Formula, Symmetry, System, Functional, Remark, Lowest optical phonon at the zone centre (negative if imaginary) [cm⁻¹], Mean electronic relative permittivity, Long-wavelength refractive index (mean over directions)
CuLaS3Sn, P21/m, biaxially strained by +2% in the (001) plane, r²SCAN, doubtful: it relaxed to a cell whose proportions differ from the given one's by over 8%, 48.78, 7.285, 2.699